Calculated properties

ordered Hf₀.₇₅Zr₀.₂₅N (space group Pmm2) was studied in DFT (PBEsol), where its unit-cell volume (8 atoms) equals 92.07 Å³. silver aluminum telluride (AgAlTe₂) (space group P3m1) was studied in DFT (r2SCAN), where its unit-cell volume equals 108.0 Å³, its number of atoms in the cell equals 4 and its volume per atom equals 27.01 Å³. Al₂AsSb (space group Pmn2₁) was studied in PW91, where its conventional cell volume equals 212.5 Å³ and its number of formula units Z equals 2. Within PET-MAD-S 1.6 (machine-learned potential), InSbSTe₂ (space group Cm) is found to have a conventional cell volume of 602.7 Å³ and a number of formula units Z of 4. niobium (Nb) (space group Fm3̄m) was studied in rSCAN, where its unit cell volume (4 atoms) equals 74.39 Å³. K₃Th₂Cl₉ (space group P6₃/mmc) was studied in r²SCAN+rVV10, where its unit cell volume (Z = 2) equals 888.4 Å³. Within DFT (PBE), bct5 silicon (space group I4/mmm) is found to have a cell volume (4 atoms) of 70.52 Å³. Zn2Si2P2SbAs (space group C2) was studied in DFT (LDA), where its conventional cell volume equals 332.3 Å³ and its number of formula units Z equals 2.